DFT results

HSE06 gives a H interstitial (H(i)) in monoclinic SrCF (space group No. 12) a trap level Et − Ev (+/-) of 3.39 eV and a trap depth Ec − Et (+/-) of 1.62 eV.
r²SCAN+U gives monoclinic CrCaBaF7 (space group No. 13) (calculated at 300 K) a median mean free path of heat carriers of 9.3 nm, a median velocity of the phonons responsible for heat conduction of 2.1 km/s and a median phonon scattering time for heat-carrying modes of 3.8 ps.
r²SCAN+rVV10 with HSE06 band edges gives interstitial Ba in BaSr2As2 (space group P-3m1) (in the growth that favours it most) (remark: further charges may be stable) a ΔEf(q = +2) with the Fermi energy at the VBM of -1.15 eV, a ΔEf(q = +1) with the Fermi energy at the VBM of 0.69 eV and a ΔEf(q = 0) with the Fermi energy at the VBM of 2.67 eV.
r2SCAN predicts that the (001) surface of PbZrO3 (space group Pbam) (ending in Pb2O2 over O and, on the other side, ending in O over O and 2 Zr) has an avg. surface energy γs of 0.84 J/m2 and a mean direction-averaged surface stress (tensile positive) of 1.2 N/m.
r²SCAN+rVV10 gives trigonal AgLaP2Se6 (space group No. 163) a n(Ag 4d) per atom summed over filled states of 9.9, a centre of gravity of the occupied Ag 4d states with respect to the top of the valence band of -3.05 eV, a n(La 5d) per atom summed over filled states of 1.7, a n(La 4f) per atom summed over filled states of 0.2, a centre of gravity of the occupied La 4f states with respect to the top of the valence band of -1.26 eV and a n(P 3p) per atom summed over filled states of 3.0.
r2SCAN gives trigonal Ga2V3TaC2 (space group No. 156) an a of 2.978 Å, a length of lattice vector c of 12.96 Å, a crystallographic density Dx of 8.297 g/cm3, an average nearest-neighbor distance ⟨dNN⟩ of 2.206 Å and a closest atom–atom distance of 2.012 Å.
SOGGA11 predicts that tetragonal Mn2LaSr2O7 (space group No. 107) (antiferromagnetic order between adjacent (100) planes) has a magnetization M of 0.0 μB per atom.
r2SCAN gives tetragonal BiLaBa2O6 (space group No. 87) a main component Vzz of the EFG tensor at Ba of -11.1 ×10²¹ V/m², an EFG asymmetry parameter η at the Ba site of 0.00, a Ba quadrupolar coupling magnitude of 63.3 MHz, a Ba NQR frequency ν_NQR (highest line) of 31.7 MHz, a main component Vzz of the EFG tensor at La of -0.141 ×10²¹ V/m² and an EFG asymmetry parameter η at the La site of 0.00.
r²SCAN+rVV10 gives KMgF3(100) on a Ge(100) substrate a work of separation (WoS) of 0.512 J/m2, a minimum distance across the interface d_min of 2.54 Å and an interface dipole of -0.898 eV.
vdW-DF3-opt2 predicts that CdSiP2 (space group I-42d) has an aggregate shear modulus of 39.1 GPa, a polycrystalline Young's modulus E of 101 GPa, a ν (polycrystalline) of 0.288, an elastic modulus C11 of 119 GPa, an elastic modulus C12 of 57.8 GPa and an elastic modulus C13 of 63.7 GPa.
r²SCAN with HSE06 band edges gives a Na dopant on a Zr site (NaZr) in ZrHfO4 (space group No. 4) an unpaired-electron count n_unp at a net charge of 0 of 1, an unpaired-electron count n_unp at a net charge of -1 of 0.00, an unpaired-electron count n_unp at a net charge of -2 of 1 and an unpaired-electron count n_unp at a net charge of -3 of 0.00.
r2SCAN predicts that triclinic Nb3RhS6 (space group No. 2) has a calculated band gap of 0.0 eV.